r2SCAN+rVV10 with HSE06 band edges gives S substituting for O in C9H7NO4Zn [C2/c, no. 15] (site 8f at 0.21 0.01 0.3, in equilibrium with the phases into which the crystal would decompose) an E_f(q = 0, EF = E_VBM) of 1.62 eV and an E_f(q = -1, EF = E_VBM) of 6.45 eV. r2SCAN with HSE06 band edges predicts that Li substituting for Zn in AgZn2InS4 [I-42m, no. 121] (in the growth that favours it most) (remark: further charges may be stable) has an E_f(q = -1, EF = E_VBM) of 1.25 eV. r2SCAN+rVV10 with HSE06 band edges gives the Ag vacancy in CaAcAgTe3 [P2_1/m, no. 11] (in the growth that favours it most) (remark: further charges may be stable) an E_f(q = 0, EF = E_VBM) of 1.15 eV and an E_f(q = -1, EF = E_VBM) of 1.24 eV. r2SCAN with HSE06 band edges gives Ti substituting for Al in aluminum nitride (in the growth that favours it most) an E_f(q = +1, EF = E_VBM) of -1.64 eV, an E_f(q = 0, EF = E_VBM) of 2.26 eV, an E_f(q = -1, EF = E_VBM) of 7.29 eV and an E_f(q = -2, EF = E_VBM) of 13.48 eV. r2SCAN+rVV10 with HSE06 band edges predicts that P substituting for Si in Ag2ZnSiTe4 [I-4, no. 82] (in the growth that favours it most) has an E_f(q = +1, EF = E_VBM) of 0.77 eV, an E_f(q = 0, EF = E_VBM) of 1.36 eV and an E_f(q = -1, EF = E_VBM) of 2.38 eV. r2SCAN with HSE06 band edges predicts that a native O interstitial in Aurivillius-phase Bi2W2O9 [Pbcn, no. 60] (in the growth that favours it most) (remark: further charges may be stable) has an E_f(q = +3, EF = E_VBM) of 0.86 eV, an E_f(q = +2, EF = E_VBM) of 0.85 eV, an E_f(q = +1, EF = E_VBM) of 1.59 eV, an E_f(q = 0, EF = E_VBM) of 2.75 eV, an E_f(q = -1, EF = E_VBM) of 4.89 eV and an E_f(q = -2, EF = E_VBM) of 6.91 eV. r2SCAN+rVV10 with HSE06 band edges gives Er substituting for Bi in α-Bi2O2(SeO3) (site 8d at 0.11 0.09 0.47, in the growth that favours it most) an E_f(q = +3, EF = E_VBM) of -1.84 eV and an E_f(q = 0, EF = E_VBM) of -0.01 eV. r2SCAN with HSE06 band edges predicts that the La vacancy in monoclinic lanthanum tantalate [P2_1/c, no. 14] (in the growth that favours it most) has an E_f(q = +2, EF = E_VBM) of 1.99 eV, an E_f(q = 0, EF = E_VBM) of 5.66 eV, an E_f(q = -1, EF = E_VBM) of 7.13 eV, an E_f(q = -2, EF = E_VBM) of 8.29 eV and an E_f(q = -3, EF = E_VBM) of 9.49 eV. r2SCAN+rVV10 with HSE06 band edges gives antisite Tl on the Li sublattice in LiTlS [P4/nmm, no. 129] (in the growth that favours it most) an E_f(q = +2, EF = E_VBM) of -0.64 eV, an E_f(q = +1, EF = E_VBM) of 0.64 eV, an E_f(q = 0, EF = E_VBM) of 1.49 eV, an E_f(q = -1, EF = E_VBM) of 3.44 eV and an E_f(q = -2, EF = E_VBM) of 5.24 eV. r2SCAN with HSE06 band edges gives Na at an interstitial site in β-silicon nitride (in the growth that favours it most) (remark: further charges may be stable) an E_f(q = +1, EF = E_VBM) of -2.12 eV. r2SCAN+rVV10 with HSE06 band edges predicts that the Bi vacancy in BaMg5Bi4 [P-3m1, no. 164] (site 2d at 1/3 2/3 0.4, in the growth that favours it most) has an E_f(q = +3, EF = E_VBM) of 1.65 eV, an E_f(q = +2, EF = E_VBM) of 1.61 eV, an E_f(q = +1, EF = E_VBM) of 1.36 eV, an E_f(q = 0, EF = E_VBM) of 1.88 eV, an E_f(q = -1, EF = E_VBM) of 2.56 eV and an E_f(q = -2, EF = E_VBM) of 3.44 eV. r2SCAN+rVV10 with HSE06 band edges gives Ta on Te's site in Ta6O13(TeO3)2 [P63/m] (in the growth that favours it most) (remark: further charges may be stable) an E_f(q = 0, EF = E_VBM) of 2.70 eV. r2SCAN+rVV10 with HSE06 band edges predicts that the Zr vacancy in ZrOTe [P4/nmm, no. 129] (in the growth that favours it most) has an E_f(q = -4, EF = E_VBM) of 5.09 eV. r2SCAN+rVV10 with HSE06 band edges gives a native Cd interstitial in rubidium cadmium chloride [Pnma, no. 62] (in the growth that favours it most) (remark: further charges may be stable) an E_f(q = +2, EF = E_VBM) of -4.29 eV, an E_f(q = +1, EF = E_VBM) of -1.07 eV and an E_f(q = 0, EF = E_VBM) of 1.98 eV. r2SCAN with HSE06 band edges gives Cr substituting for Mg in AgMgAsO4 [I-4, no. 82] (in equilibrium with the phases into which the crystal would decompose) (remark: further charges may be stable) an E_f(q = 0, EF = E_VBM) of 2.37 eV. r2SCAN+rVV10 with HSE06 band edges gives F on Te's site in CaTe2 [Pa-3] (in the growth that favours it most) an E_f(q = +1, EF = E_VBM) of 1.09 eV, an E_f(q = 0, EF = E_VBM) of 2.04 eV and an E_f(q = -1, EF = E_VBM) of 2.21 eV.